crystal; space group; case; theory; remark; result
La2Rh3Sb2; I2_13, #199; -; r²SCAN; -; "permittivity at 633 nm (ε1) 1.1; permittivity at 633 nm (ε2) 15"
CdPdF6; R-3, #148; cadmium on the palladium site (CdPd); r²SCAN with HSE06 band edges; -; "unpaired electrons (charge 0) 2; unpaired electrons (charge -1) 1; unpaired electrons (charge -2) 0.00"
Cd2VCl6; R-3, #148; -; r²SCAN+U+rVV10; -; "field gradient Vzz (Cd) 2.92 ×10²¹ V/m²; field gradient's asymmetry (Cd) 0.00; field gradient Vzz (V) -0.198 ×10²¹ V/m²; field gradient's asymmetry (V) 0.01; quadrupole coupling size (V) 0.249 MHz; highest NQR line (V) 0.053 MHz"
BaMg3(CO3)4; R32; -; r²SCAN; signs depend on the cell's orientation; "piezoelectric stress coefficient (e11) 0.37 C/m²; piezoelectric stress coefficient (e14) -0.18 C/m²"
TaMn3; P3m1, #156; -; r²SCAN; -; "plasma frequency 1.27 eV; rms Fermi velocity 1.24 ×10⁵ m/s; resistivity times mean free path 42.1 ×10⁻¹⁶ Ω m²; lowest plasma frequency 1.15 eV; highest plasma frequency 1.49 eV; resistivity times mean free path along best axis 32.7 ×10⁻¹⁶ Ω m²"
Ba2AgF8; Immm, #71; -; r²SCAN; -; "percent change of axes for 1 percent of volume (a) 0.24; percent change of axes for 1 percent of volume (b) 0.14; percent change of axes for 1 percent of volume (c) 0.62"
Hf5Co6Zn; Immm, #71; -; r²SCAN; -; "states at the Fermi level per eV per atom of its element (Hf 5d) 0.35; states at the Fermi level per eV per atom of its element (Co 3d) 0.15; states at the Fermi level per eV per atom of its element (Zn 3d) 0.006"
BiCr2TiO8; Cmmm, #65; -; r²SCAN+U; -; "sunlight absorbed by an opaque piece 79 %; daylight through a 10 nm film 70 %; width of hyperbolic range 0.06 eV; mean interband ε2 from 800 to 2500 nm 3.1"
La impurity in Cu at T = 900 K; -; -; r²SCAN; -; "free energy of segregation to grain boundaries -1.853 eV; segregation energy at the deepest site -2.425 eV; volume added per dissolved atom 22.437 Å³"
Ni3Cu3In2; Pmmm, #47; -; r²SCAN; -; "width of hyperbolic range 0.00 eV; mean interband ε2 from 800 to 2500 nm 36"
ScFe6Sn6; P6/mmm, #191; -; r²SCAN; -; volume 17.1 Å³ per atom
RuS3O9; Cc; -; r²SCAN; -; "mean Bader basin volume (Ru) 12.5 Å³; mean Bader basin volume (S) 7.4 Å³; mean Bader basin volume (O) 15.2 Å³"
NbF4; I4/mmm, #139; -; r²SCAN+rVV10; -; "vibrational free energy (50 K) 53 meV/atom; vibrational free energy (100 K) 50 meV/atom; vibrational free energy (200 K) 36 meV/atom; vibrational free energy (298 K) 14 meV/atom; vibrational free energy (600 K) -94 meV/atom; vibrational free energy (1000 K) -294 meV/atom"
GaAl3P4; Pmm2, #25; biaxially strained by -0.75% in the (100) plane; GW (G0W0 from r²SCAN); -; calculated smallest direct gap 2.407 eV
Cd2Si2AsP3; C2, #5; -; r²SCAN; -; "volume at 300 K 22.03 Å³/atom; density at 300 K 4.23 g/cm³; static bulk modulus 79 GPa"
Sr3RhIn3Sn2; P-62m, #189; -; r²SCAN; -; "electrons per atom (filled shells, Rh 4d) 8.6; band centre from the Fermi level (filled shells, Rh 4d) -1.64 eV; electrons per atom (filled shells, In 5s) 1.2; band centre from the Fermi level (filled shells, In 5s) -5.51 eV; electrons per atom (filled shells, In 5p) 2.3; band centre from the Fermi level (filled shells, In 5p) -2.56 eV"
rhombohedral NdAlO3(11-20)/orthorhombic Rh2O3(001), fit 4; -; -; r²SCAN+rVV10; -; "work of separation 2.25 J/m²; shortest distance across 1.82 Å; interface dipole -0.661 eV"
Sc3GaO6; Cmc2_1, #36; -; r²SCAN; -; "bulk over shear modulus 2.36; longitudinal sound speed 7.75 km/s; transverse sound speed 4.04 km/s; mean sound speed 4.52 km/s; Debye temperature 604 K; minimum lattice thermal conductivity 1.8 W/(m K)"
Na2MgRhO4; P2/m, #10; -; HSE; -; calculated band gap 1.11 eV
FrTaBr6; C2/c, #15; -; r²SCAN+rVV10; -; "electron density of states mass 3.4 m_e; effective density of conduction states at 300 K 1.6e+20 per cm³; distance to the next conduction band 0.00 eV; hole mass 4.8 m_e; hole density of states mass 10 m_e; effective density of valence states at 300 K 8e+20 per cm³"
Ta4Co5As5; I-4; -; r²SCAN; -; bulk modulus 176 GPa
TaPd2Pt4; C2/m, #12; -; r²SCAN; -; states at Fermi level with spin-orbit coupling 0.71 per eV per atom
Be5Te4S; I-4m2; -; r²SCAN+rVV10; -; "shear modulus 46 GPa; Young's modulus 112 GPa"
BiAsO3; Pna2_1, #33; (031) face; r²SCAN; may be polar; surface energy 0.45 J/m²